Compound	Symmetry	System	Method	Remark	Result
Sc4Ge2C	I4/mmm	-	r2SCAN	-	energy above hull 0.0 meV/atom; cohesive energy 5.39 eV/atom; states at Fermi level 0.08 per eV per atom; unenhanced Sommerfeld coefficient 1.33 mJ/(mol K²); density 4.21 g/cm³
Cu3Al	-	-	r2SCAN	-	volume change on forming from the elements -4.10 %; heat of formation -78.0 kJ/mol; energy above competing phases -6.0 kJ/mol
Zr$_4$Pt	I4/mmm, #139	-	r2SCAN	-	energy above hull 71 meV/atom; cohesive energy 6.12 eV/atom; states at Fermi level 0.96 per eV per atom; unenhanced Sommerfeld coefficient 11.30 mJ/(mol K²); density 8.75 g/cm³; formation energy with spin-orbit coupling -0.427 eV/atom
Ni$_7$Pt$_2$Cu	P$\bar{1}$, #2	-	r2SCAN	-	energy above hull 38 meV/atom; cohesive energy 4.82 eV/atom; states at Fermi level 0.83 per eV per atom; unenhanced Sommerfeld coefficient 19.6 mJ/(mol K²); density 12.19 g/cm³; formation energy with spin-orbit coupling -0.041 eV/atom
Ta2W5Mo5	C2/m	-	r2SCAN	-	energy above hull 27 meV/atom; cohesive energy 7.07 eV/atom; states at Fermi level 0.42 per eV per atom; unenhanced Sommerfeld coefficient 12.0 mJ/(mol K²); density 15.16 g/cm³; formation energy with spin-orbit coupling -0.070 eV/atom
Sr2Mg2Pt	C2/c	-	r2SCAN	-	energy above hull 91 meV/atom; cohesive energy 2.97 eV/atom; states at Fermi level 0.62 per eV per atom; unenhanced Sommerfeld coefficient 7.30 mJ/(mol K²); density 4.71 g/cm³; formation energy with spin-orbit coupling -0.413 eV/atom
ZrTaAs	Pnma, #62	-	r2SCAN	-	energy above hull 0.0 meV/atom; cohesive energy 6.40 eV/atom; states at Fermi level 0.45 per eV per atom; unenhanced Sommerfeld coefficient 3.15 mJ/(mol K²); density 10.59 g/cm³; formation energy with spin-orbit coupling -0.897 eV/atom
BaMg6Sn2	P4/mmm	-	r2SCAN	-	energy above hull 28 meV/atom; cohesive energy 2.39 eV/atom; states at Fermi level 0.26 per eV per atom; unenhanced Sommerfeld coefficient 5.49 mJ/(mol K²); density 3.61 g/cm³; formation energy with spin-orbit coupling -0.296 eV/atom
Ni$_4$N	Pm$\bar{3}$m, #221	(001) biaxial strain, ε$_∥$ = -2.4%, ε$_⊥$ = 0	PBEsol+DMFT	-	electronic heat capacity coefficient γ 26.110 mJ/(mol K²)
W–N glass (64 at.% W and 36 at.% N)	-	-	r2SCAN	a learned potential made the glass	vibrational entropy at 300 K 3.24 k_B per atom; zero-point energy 53.2 meV/atom
Mg$_4$TaRh$_5$	P4/mmm, #123	-	r2SCAN	-	energy above hull 81 meV/atom; cohesive energy 4.76 eV/atom; states at Fermi level 0.38 per eV per atom; unenhanced Sommerfeld coefficient 8.9 mJ/(mol K²); density 8.70 g/cm³; formation energy with spin-orbit coupling -0.554 eV/atom
Ni$_4$Pt$_5$	C2/m, #12	-	r2SCAN	-	energy above hull 39 meV/atom; cohesive energy 5.31 eV/atom; states at Fermi level 1.07 per eV per atom; unenhanced Sommerfeld coefficient 22.68 mJ/(mol K²); density 16.61 g/cm³; formation energy with spin-orbit coupling -0.083 eV/atom
SrNbO3	Pnma	-	r²SCAN, harmonic, at constant volume	-	harmonic heat capacity at 298 K by r2SCAN 100.5 J/(mol K)
SrNi$_2$Ga$_9$	P6/mmm, #191	-	r2SCAN	-	energy above hull 86 meV/atom; cohesive energy 3.36 eV/atom; states at Fermi level 0.34 per eV per atom; unenhanced Sommerfeld coefficient 9.6 mJ/(mol K²); density 6.57 g/cm³
AgCuAs2O6	C2/c	-	r2SCAN	-	vibrational entropy (50 K) 41 J/(mol K); vibrational entropy (100 K) 97 J/(mol K); vibrational entropy (200 K) 191 J/(mol K); vibrational entropy (298 K) 262 J/(mol K); vibrational entropy (600 K) 411 J/(mol K); vibrational entropy (1000 K) 532 J/(mol K)
Sc$_2$SiSe	Cmcm, #63	-	r2SCAN	-	energy above hull 4 meV/atom; cohesive energy 5.18 eV/atom; states at Fermi level 0.45 per eV per atom; unenhanced Sommerfeld coefficient 4.20 mJ/(mol K²); density 4.26 g/cm³